With r2SCAN, we obtain for Rh2MoIn [P4/mmm] a ΔEf of -0.30 eV per atom.

With r²SCAN+rVV10, we obtain for InSiTe [R-3m] a ΔEf of -0.19 eV per atom.

Calculations on Ag3ScGeO5 [Cmc21] with r2SCAN yield a ΔEf of -1.56 eV per atom.

Calculations on AgAtCl2 [C2/m] with r²SCAN+rVV10 yield a ΔEf of -0.47 eV per atom.

Calculations on Ca2AuAs [Fm-3m] with PBEsol yield a ΔEf of -0.97 eV per atom.

With PBEsol, we obtain for W4ZnGeC2 [P-6m2] a ΔEf of 0.09 eV per atom.

With r²SCAN+rVV10, we obtain for C12H13FO4 [P21] a ΔEf of -0.38 eV per atom.

Calculations on YGa3O6 [C2/c] with r2SCAN yield a ΔEf of -2.54 eV per atom.

With MACE-MPA-0 (machine-learned potential), we obtain for Hf2IrGe2 [P4/mbm] a ΔEf of -0.71 eV per atom.

With r2SCAN, we obtain for TaAsO4 [Pnna] a ΔEf of -2.28 eV per atom.

With r²SCAN+U, we obtain for Ba2MnF7 [C2/m] a ΔEf of -3.66 eV per atom.

With r²SCAN+rVV10, we obtain for Tl4PaS4 [C2/m] a ΔEf of -0.97 eV per atom.

With r2SCAN, we obtain for NiAlAs [F-43m] a ΔEf of -0.46 eV per atom.

With r2SCAN, we obtain for a randomly mixed alloy of Zr2.5Ti2.5Si3 [P63/mcm] a ΔEf of -0.78 eV per atom.

With r²SCAN+rVV10, we obtain for MgZrAs2Se6 [P-3m1] a ΔEf of -0.81 eV per atom.

Calculations on Fe2MnAl [I4/mmm] with r2SCAN yield a ΔEf of -0.10 eV per atom.

With r²SCAN+rVV10, we obtain for Bi2SbSe5 [P2/c] a ΔEf of -0.34 eV per atom.

With PBEsol, we obtain for Mg2ZrLi [P4/mmm] a ΔEf of 0.01 eV per atom.

With r2SCAN, we obtain for Ho5Tl3 [P63/mcm] a ΔEf of -0.44 eV per atom.

Calculations on Ti2FeIr2PdAl2 [P-4m2] with TM yield a ΔEf of -0.81 eV per atom.

With PBEsol, we obtain for Ti3CuZn2 [P4mm] a ΔEf of -0.17 eV per atom.

Calculations on Zr2Pt2GaAl [P-6m2] with LDA (remark: doubtful: it includes the strain energy of another functional's geometry) yield a ΔEf of -0.97 eV per atom.

With r2SCAN, we obtain for BaLaCu2As2 [P-3m1] a ΔEf of -0.98 eV per atom.

Calculations on Y4O5 [C2] with r²SCAN+rVV10 yield a ΔEf of -3.57 eV per atom.

With r²SCAN+rVV10, we obtain for BaSeF [C2/m] a ΔEf of -2.95 eV per atom.

With r2SCAN, we obtain for RbHgAlF6 [P312] a ΔEf of -2.94 eV per atom.

With r²SCAN+rVV10, we obtain for Th6PSe3S2 [C2/m] a ΔEf of -1.88 eV per atom.

Measurements on TiS (P63/mmc) find a formation enthalpy of -1.41 eV/atom (298 K). Calculations on titanium monosulfide (TiS) [P63/mmc] with r2SCAN yield a ΔEf of -1.61 eV per atom.

Calculations on NaAg2AcF8 [I422] with r2SCAN yield a ΔEf of -2.66 eV per atom.

With RPA@r²SCAN, we obtain for SnHfO3 [R-3c] a ΔEf of -2.61 eV per atom.

Calculations on SrMg2Rh [R3m] with WC (remark: doubtful: it includes the strain energy of another functional's geometry) yield a ΔEf of -0.21 eV per atom.

With r²SCAN+rVV10, we obtain for PbIn2NpCl8 [P2/m] a ΔEf of -1.57 eV per atom.